According to r²SCAN+rVV10, KCsAsP2 (Fmmm) has a hole mass (along b) of 0.56 m_e, a hole mass (along a) of 1.3 m_e and a hole mass (along c) of 2.8 m_e. At the r²SCAN+rVV10 level, Cs3Sr2PbBr9 (P-3m1) shows a hole mass (in the ab plane) of 4.2 m_e and a hole mass (along c) of 9.3 m_e. At the r2SCAN level, Cu2CsF7 (C2/c) shows a hole mass (along b) of 7.3 m_e, a hole mass (at 2° from c) of 8.6 m_e and a hole mass (at 2° from the normal to the bc plane) of 14 m_e. According to r2SCAN, MgAuO2 (P-1) has a hole mass (at 10° from [110]) of 0.29 m_e, a hole mass (at 26° from [101]) of 1.1 m_e and a hole mass (at 11° from [011]) of 3.0 m_e. According to r²SCAN+U, Fe14O15 (P-1) has a hole mass (at 25° from [111]) of 48 m_e. According to r2SCAN, Zn4Cu2Sr9O14 (C2/m) has a hole mass (along b) of 7.1 m_e and a hole mass (along a) of 14 m_e. According to r²SCAN+rVV10, ThCl4 (I41/amd) has a hole mass (in the ab plane) of 2.5 m_e and a hole mass (along c) of 0.54 m_e. At the r²SCAN+U level, Mo6BaO10 (Pnma) shows a hole mass (along b) of 2.5 m_e, a hole mass (along c) of 23 m_e and a hole mass (along a) of 23 m_e. At the r²SCAN+rVV10 level, C26H32N10NiS2 (P-1) shows a hole mass (at 11° from [1−1−1]) of 46 m_e. At the r²SCAN+rVV10 level, ZrH2I2Br2 (C2/m) shows a hole mass (at 2° from the normal to the bc plane) of 2.5 m_e, a hole mass (along b) of 3.2 m_e and a hole mass (at 2° from c) of 5.3 m_e. According to r²SCAN+rVV10, PtLiKCl6 (P312) has a hole mass (in the ab plane) of 7.0 m_e and a hole mass (along c) of 3.9 m_e. According to r2SCAN, Sn2Sr3S7 (Pbam) has a hole mass (along a) of 0.43 m_e, a hole mass (along c) of 6.0 m_e and a hole mass (along b) of 18 m_e. At the r²SCAN+rVV10 level, ammonium dithiocarbamate (Pca2_1) shows a hole mass (along c) of 1.7 m_e, a hole mass (along b) of 2.8 m_e and a hole mass (along a) of 10 m_e. At the r²SCAN+rVV10 level, HoTb3K4S8 (R-3m) shows a hole mass (in the ab plane) of 0.61 m_e and a hole mass (along c) of 3.6 m_e. At the r2SCAN level, magnesium aluminate (Imma) shows a hole mass (along a) of 0.73 m_e, a hole mass (along c) of 5.1 m_e and a hole mass (along b) of 18 m_e. According to r2SCAN, MgSr2H6 (P-3m1) has a hole mass (in the ab plane) of 2.2 m_e and a hole mass (along c) of 0.33 m_e. At the r²SCAN+rVV10 level, alpha-mercurous molybdate shows a hole mass (at 10° from [10−1]) of 0.40 m_e, a hole mass (at 24° from [101]) of 0.88 m_e and a hole mass (along b) of 1.1 m_e. At the r2SCAN level, GaAgGeO4 (I-4) shows a hole mass (in the ab plane) of 3.2 m_e and a hole mass (along c) of 12 m_e. At the r²SCAN+rVV10 level, MnSmCsSe3 (Cmcm) shows a hole mass (along b) of 2.9 m_e, a hole mass (along a) of 4.1 m_e and a hole mass (along c) of 4.5 m_e. According to r²SCAN+rVV10, C10H9N3O3 (P-1) has a hole mass (at 14° from [01−1]) of 5.0 m_e and a hole mass (at 11° from a) of 30 m_e. At the r²SCAN+rVV10 level, ThCuKSeS2 (Cmcm) shows a hole mass (along a) of 0.48 m_e and a hole mass (along c) of 2.3 m_e. At the r²SCAN+U level, Ni3MoO4(TeO3)2 (P212121) shows a hole mass (along a) of 16 m_e and a hole mass (along b) of 38 m_e. At the r2SCAN level, Tc2SrBa3N6 (P-3m1) shows a hole mass (in the ab plane) of 7.0 m_e and a hole mass (along c) of 1.1 m_e. According to r²SCAN+U, MnNaAsO4 (Pnma) has a hole mass (along b) of 3.1 m_e, a hole mass (along a) of 19 m_e and a hole mass (along c) of 21 m_e. According to r²SCAN+U, NpMnBaO5 (C2/c) has a hole mass (at 11° from the normal to the bc plane) of 1.4 m_e, a hole mass (along b) of 3.3 m_e and a hole mass (at 11° from c) of 7.7 m_e. According to r2SCAN, K2(O2)Cl (I4/mmm) has a hole mass (along c) of 36 m_e. According to r2SCAN, Er2Si2O7 (P21/c) has a hole mass (at 7° from [10−1]) of 2.2 m_e, a hole mass (at 3° from [101]) of 3.4 m_e and a hole mass (along b) of 4.0 m_e. According to r2SCAN, CaNbO2N (P21/c) has a hole mass (along b) of 0.39 m_e, a hole mass (along a) of 0.47 m_e and a hole mass (normal to the ab plane) of 11 m_e. According to r²SCAN+rVV10, NSe2 (P1) has a hole mass (along b) of 0.37 m_e, a hole mass (at 17° from a) of 1.4 m_e and a hole mass (at 17° from the normal to the ab plane) of 3.8 m_e. At the r²SCAN+rVV10 level, AgRbSe3 (C2/c) shows a hole mass (at 10° from [101]) of 0.36 m_e, a hole mass (along [10−1]) of 2.4 m_e and a hole mass (along b) of 3.1 m_e. At the r2SCAN level, YSiF7 (P2_1) shows a hole mass (at 27° from a) of 22 m_e. According to r2SCAN, Ti3PtSr4O12 (P4/m) has a hole mass (in the ab plane) of 2.1 m_e.